Computed values

compound  symmetry  system  method  remark  result  expt.
Ca8PbCu7F32  #1  -  r2SCAN+U  the magnetic order is undecided  magnetic moment per atom 0.06 Bohr magnetons per atom  -
Mg2ZrS4  #91  -  r²SCAN  -  incompressibility 71 GPa  -
BaIn2Te4  P4/nbm  (101) surface, 8.1 Å film  MACE-MPA-0 (machine-learned potential)  -  specific surface energy 0.33 J m⁻²  -
C6H9FO4  #19  pressurized to 6 GPa  revM06  -  computed E_gap 7.94 eV  -
CoSbO4  #109  -  HSE  -  computed lowest direct bandgap 3.49 eV; density ρ 6.71 g/cm³; energy above the lowest-energy combination of other phases 63 meV/atom  -
Sr2Pd3Si5  #72  -  r²SCAN  -  partial DOS of Sr 4d states at E_F per eV and Sr atom 0.31; partial DOS of Pd 4d states at E_F per eV and Pd atom 0.17; partial DOS of Si 3p states at E_F per eV and Si atom 0.33  -
ZnCr2Se4  #227  double counting: fixed, bands: pbesol, kelvin: 600  PBEsol+DMFT at 600 K with a fixed double counting  -  magnetic-ion contribution to the states at the poorer edge of the DMFT gap (0 if there is no gap or a wide band sets it) 16 %  -
SrAlON  #29  -  r²SCAN  -  index of refraction for a-polarized light 1.947; refractive index for polarisation parallel to the b-axis 1.995; refractive index n_c (E ∥ c) 1.950  -
B4 zinc monoxide  -  complex of fluorine at the oxygen position and an oxygen vacancy defect  r²SCAN  -  metastable (+3/+2) triple donor level above the valence band 0.59 eV; metastable (+2/+1) double donor level above the valence band -0.09 eV  -
(010)-oriented ordered GeTe0.25Se0.75 surface  #31  2 Ge termination above 2 Se, from the bulk band edges  HSE  -  surface ionization energy 4.56 eV  -
BiSb3Te6  Cm  at 300 K  r2SCAN+rVV10  -  κ_L 1.3 W/(m·K); κ_L (isotopically pure) 1.3 W/(m·K); lattice thermal conductivity at a grain size of 100 nm 0.94 W/(m·K); thermal diffusivity due to phonons 1.0 mm²/s; constant-volume volumetric heat capacity ρc_v 1.22 MJ/(m³ K); heat-capacity-weighted anharmonic linewidth-to-frequency ratio in percent 3.3  Bi0.5Sb1.5Te3 (alloy, R-3m): thermal conductivity 0.9 W/(m K) (298 K, lattice part, p-type, excess Te)
Ba4InGa3  Pmm2  -  r²SCAN  -  (ρλ)_max (worst transport axis) 52.3 ×10⁻¹⁶ Ω m²; transport spin polarization P_t -20 %  -
orthorhombic EuCrO3  -  -  HSE  -  computed lowest direct bandgap 1.76 eV  -
PdCo2PtIn2  #156  -  PET-OMat-S (machine-learned potential)  -  elastic tensor component C11 197.8 GPa; elastic tensor component C12 105.5 GPa; elastic tensor component C13 79.04 GPa; elastic tensor component C33 236.8 GPa; elastic tensor component C44 24.90 GPa  -
Ba4HfAs4  P-43n  -  r²SCAN  -  computed E_gap 1.45 eV  -
SrMg3Al  P21/m  -  r²SCAN  -  shear modulus 21.3 GPa; Young's modulus 52.7 GPa; Poisson's ratio (μ) 0.24; density ρ 2.28 g/cm³; bulk modulus of elasticity 33.2 GPa; universal anisotropic index 0.73  -